[hybrid DFT (HSE06)] Al10SiO17 (P63mc): net moment = 0.00 μB per atom
[DFT (r2SCAN)] Pb3TiO6 (R3): net moment = 0.00 μB per atom
[DFT (r2SCAN)] Cs2Cr7O16 (P-42m, No. 111): net moment = 0.00 μB per atom
[DFT (r2SCAN)] KC2O3F3 (Pm, No. 6): net moment = 0.00 μB per atom